Calculated properties

| crystal | space group | theory | remark | formation energy [eV per atom] |
|---|---|---|---|---|
| bismuth manganite | C2/c, no. 15 | RPBE | - | -1.27 |
| Al6 B1 | P-3m1, no. 164 | r2SCAN meta-GGA | - | 0.21 |
| rhodium vanadate | I4_1md, no. 109 | r2SCAN meta-GGA | - | -1.83 |
| F6 Ni1 Zn1 | R-3, no. 148 | HSEsol | - | -1.93 |
| As4 Nb3 Ni4 | Pm, no. 6 | r2SCAN meta-GGA | - | -0.55 |
| H5 K1 Na2 Zn1 | Immm, no. 71 | PET-OMat-S (machine-learned potential) | - | -0.12 |
| Al5 Ca2 Zn3 | Ibam, no. 72 | r2SCAN meta-GGA | - | -0.31 |
| Ba1 Ni1 S3 | P6_3/mmc, no. 194 | r2SCAN meta-GGA | doubtful: it includes the strain energy of another functional's geometry | -1.11 |
| Ag2HgSiSe4 | I-42m | HSE06+D3 | - | -0.31 |
| Hf2 In5 | P4/mbm, no. 127 | r2SCAN meta-GGA | - | -0.25 |
| Pb2 Se1 Te3 Zn2 | Pmm2, no. 25 | DFT (PBEsol) | - | -0.26 |
| YAl2Ga6 | P6/mmm | SevenNet-0 (machine-learned potential) | - | -0.18 |